First-principles data

When Fe₃PtNi₁₂ [P4/mmm] is calculated with PET-OMat-S (machine-learned potential), the unit cell volume is 180.6 Å³ and the number of formula units Z is 1.
We ran DFT (LDA) on MgLa₄P₄O [P-43m] and found that its conventional cell volume is 233.0 Å³ and its number of atoms in the cell is 10.
When Au₃Ag₇ [C2/m] is calculated with DFT-r2SCAN, the cell volume V (20 atoms) is 346.7 Å³ and the volume per atom is 17.34 Å³.
When alpha-quartz SiO₂ [P3₁21] is calculated with MACE-MPA-0 (machine-learned potential), the unit-cell volume (Z = 3) is 120.3 Å³ and the volume per atom is 13.37 Å³.
We ran DFT-PBE on Ag₂CuNiIn₈ [P422] and found that its cell volume V is 261.0 Å³ and its number of formula units Z is 1.
When MgCdHg₂Te₄ [I-4m2] is calculated with DFT-PBEsol, the cell volume is 432.9 Å³, the number of atoms in the cell is 16 and the volume per atom is 27.06 Å³.
We ran HSE06+D3 on antimonselite (Sb₂Se₃) and found that its conventional cell volume (Z = 4) is 551.9 Å³.
We ran DFT-HSE06 on Co2Ni4AlGe5 [I4/mmm] and found that its unit cell volume is 292.6 Å³ and its number of atoms in the cell is 24.